Calculated properties

r²SCAN run on Sr₃YbRhO₆ in R-3c, rhombohedral, T = 600 K finished: frequency at 50% cumulative lattice thermal conductivity for 100 nm grains = 76 cm-1, frequency at 90% cumulative lattice thermal conductivity for 100 nm grains = 196 cm-1
r²SCAN run on PdPtCuAu in P4mm finished: real part of the dielectric constant at a wavelength of 633 nm = -11, dielectric loss factor ε″ at 633 nm wavelength = 18
GGA-PBEsol run on NaLiSe in Cmme finished: incompressibility = 21 GPa
r2SCAN+U run on Ba₂NiUO₆ in Fm-3m, cubic, T = 300 K finished: frequency at 50% cumulative lattice thermal conductivity for 100 nm grains = 101 cm-1, frequency at 90% cumulative lattice thermal conductivity for 100 nm grains = 309 cm-1